First-principles data

Crystal  Space group  Functional  Result
rock salt tin monoselenide  Fm3̄m  MS1  cell volume V 216.9 Å³; number of formula units Z 4; volume per atom 27.11 Å³
tetragonal Pd₅AuSb  P4/mmm  MS-PBEl  cell volume 117.6 Å³; number of atoms in the cell 7; volume per atom 16.80 Å³
BaAu2Te2  Pnma  r2SCAN+rVV10  volume of the unit cell 576.8 Å³; number of atoms in the cell 20
hexagonal Ti₂VRuN₄  P6̄m2  PET-OMat-S (machine-learned potential)  cell volume V (8 atoms) 76.46 Å³
RaYF5  C2/c  DFT (r2SCAN)  unit-cell volume (28 atoms) 440.2 Å³
In2Ga5P7  R3m  DFT (r2SCAN)  unit-cell volume (hexagonal axes) 913.6 Å³; number of formula units Z 3
rhombohedral Pd₃NiS₈  R3̄m  rev-vdW-DF2  unit cell volume (hexagonal axes) 676.8 Å³; number of atoms in the cell 36
rhombohedral Cu₃AgAl₄O₈  R3̄m  r2SCAN+D4  unit cell volume (hexagonal axes) 483.9 Å³; number of atoms in the cell 48
monoclinic KYSnSe₄  P2₁  r2SCAN+rVV10  volume of the unit cell 415.5 Å³; number of atoms in the cell 14
tetragonal TiV₂O₆  P4₂/mnm  r2SCAN+U  unit cell volume 180.5 Å³; number of formula units Z 2
orthorhombic La₂Rh₂Ga  Cmce  DFT (r2SCAN)  volume of the conventional unit cell 440.6 Å³; number of formula units Z 4; volume per atom 22.03 Å³
Al2InAs3  Cmc21  HISS  cell volume V (Z = 4) 581.0 Å³; volume per atom 24.21 Å³
tetragonal Sc₂MnAgC  P4/mmm  MACE-MPA-0 (machine-learned potential)  cell volume V (5 atoms) 79.05 Å³; volume per atom 15.81 Å³
L12 scandium trialuminide  -  DFT-PBEsol  unit-cell volume 67.51 Å³; number of formula units Z 1
monoclinic Rb₂Fe₅O₈  C2  DFT (r2SCAN)  cell volume V (30 atoms) 495.6 Å³
FeCo2Zn  Fm-3m  DFT (LDA)  unit cell volume (16 atoms) 170.1 Å³
trigonal CoMg₅O₆  P3m1  CHGNet 0.3.0 (machine-learned potential)  cell volume 147.7 Å³; number of atoms in the cell 12; volume per atom 12.30 Å³
tetragonal SiGe₃  P4̄m2  SevenNet-l3i5 (machine-learned potential)  conventional cell volume 91.26 Å³; number of formula units Z 1
CuAu-ordered AlGaN₂  P4̄m2  DFT-PBEsol  volume of the conventional unit cell 43.66 Å³; number of atoms in the cell 4
Zr2PdNi  P4/mmm  WC  volume of the unit cell (4 atoms) 68.16 Å³; volume per atom 17.04 Å³
tetragonal CaLiSeF  P4/nmm  WC  cell volume 134.2 Å³; number of formula units Z 2
K2BC3N3  Fdd2  SevenNet-0 (machine-learned potential)  cell volume V (Z = 8) 1342 Å³
rhombohedral LiBiHf₂O₆  R3  SevenNet-0 (machine-learned potential)  unit cell volume (hexagonal axes, Z = 3) 395.4 Å³
WC-type molybdenum phosphide  -  SCAN  unit cell volume 28.61 Å³; number of formula units Z 1
monoclinic Ga₂AlP₃  Cm  DFT (r2SCAN)  conventional cell volume (24 atoms) 487.9 Å³
tetragonal TiTaNbAl₅  P4/mmm  PET-OMAD-S (machine-learned potential)  unit cell volume 127.9 Å³; number of formula units Z 1
tetragonal HfCo₂B₂  I4/mmm  DFT (r2SCAN)  cell volume V (Z = 2) 100.0 Å³
tetragonal Ba₂CuO₂F₂  I4/mmm  optB86b-vdW+U  unit cell volume 221.8 Å³; number of formula units Z 2
MoO2  P-3m1  rev-vdW-DF2  cell volume (Z = 1) 34.74 Å³
monoclinic In₂GaAlN₄  Pm  DFT (LDA)  unit-cell volume 103.5 Å³; number of atoms in the cell 8
tetragonal BaAlGa₂Si  I4mm  DFT (r2SCAN)  volume of the conventional unit cell 222.8 Å³; number of atoms in the cell 10
orthorhombic Fe₂CoNi  Cmcm  PET-OMat-S (machine-learned potential)  unit-cell volume (Z = 4) 183.0 Å³